{"compound": "ZrNbP2", "space_group": "R3m", "method": "DFT-PBEsol", "cell volume V (hexagonal axes) [Å³]": 202.5, "number of formula units Z": 3}
{"compound": "Ni7Zn4Te2", "space_group": "P4mm", "method": "DFT-r2SCAN", "cell volume V (Z = 1) [Å³]": 178.6}
{"compound": "AsNi6Ti", "space_group": "P4/mmm, tetragonal", "method": "DFT-PBEsol", "cell volume V (8 atoms) [Å³]": 89.26}
{"compound": "B2 YZn", "method": "DFT-PBE", "cell volume V [Å³]": 45.98, "number of atoms in the cell": 2}